First-principles data

- Cd3As2O8 [P-1]: MACE-MPA-0 (machine-learned potential) lowest q = 0 optical phonon frequency ν$_{opt}$ (minus sign if imaginary) -47.89 1/cm
- Mg$_3$ZnIn$_2$ [P4/mmm, tetragonal]: HSE06 hybrid DFT lowest q = 0 optical phonon frequency ν$_{opt}$ (minus sign if imaginary) 39.76 1/cm
- Rh$_5$Pb$_3$ [Cmmm, orthorhombic]: DFT (PBEsol) lowest q = 0 optical phonon frequency ν$_{opt}$ (minus sign if imaginary) 66.07 1/cm
- CSi$_3$ [P$\bar{6}$m2, hexagonal]: PET-OMat-S (machine-learned potential) lowest q = 0 optical phonon frequency ν$_{opt}$ (minus sign if imaginary) 64.06 1/cm